Calculations on AlPSe4 [I-4, No. 82] with PBEsol yield a unit cell volume of 304.2 Å³ and a number of formula units Z of 2.
Calculations on Lu2SSe2 [Immm, No. 71] with r2SCAN yield a unit cell volume (Z = 2) of 260.2 Å³.
With r2SCAN, we obtain for CO2 [C2] a unit cell volume of 218.9 Å³, a number of atoms in the cell of 24 and a volume per atom of 9.119 Å³.
With LDA, we obtain for ordered Hg0.2Zn0.8Se0.8Te0.2 [Imm2, No. 44] a unit cell volume (20 atoms) of 481.4 Å³.
Calculations on Pd4Se [P-42_1c, No. 114] with PET-OMAD-S (machine-learned potential) yield a unit cell volume of 153.6 Å³ and a number of atoms in the cell of 10.
With r2SCAN, we obtain for Fr2BaZn3F12 [R-3m, No. 166] a unit cell volume (hexagonal axes, 54 atoms) of 905.6 Å³.
With r²SCAN+rVV10, we obtain for LiCd2GaTe4 [I-4, No. 82] a unit cell volume of 508.2 Å³ and a number of formula units Z of 2.
Calculations on TiIrSi2 [Pmc21] with PET-OMat-S (machine-learned potential) yield a unit cell volume (Z = 2) of 114.9 Å³.
With r²SCAN+rVV10, we obtain for Nb2Mn [I4/mmm, No. 139] a unit cell volume (6 atoms) of 92.82 Å³.
With LAK, we obtain for Ag2AuIn [P4/mmm, No. 123] a unit cell volume (4 atoms) of 81.49 Å³.
Calculations on ordered Rb0.5K0.5Te [Pmc2_1, No. 26] with HSEsol yield a unit cell volume (8 atoms) of 292.7 Å³.
Calculations on InB3As4 [Cm, No. 8] with HISS yield a unit cell volume of 264.6 Å³ and a number of atoms in the cell of 16.
With PET-OMat-S (machine-learned potential), we obtain for V2MnSn3Si3 [C2, No. 5] a unit cell volume (Z = 2) of 290.1 Å³.
With r²SCAN+rVV10, we obtain for RbLuSe2 [P6_3/mmc, No. 194] a unit cell volume of 232.3 Å³ and a number of formula units Z of 2.
Calculations on Ti2TaAl9 [Fmmm] with EAM (force field) (remark: doubtful: it relaxed to a cell whose proportions differ from the given one's by over 8%) yield a unit cell volume of 808.1 Å³ and a number of atoms in the cell of 48.
Calculations on Li3AgH4Se4 [P2, No. 3] with r2SCAN yield a unit cell volume of 224.5 Å³ and a number of atoms in the cell of 12.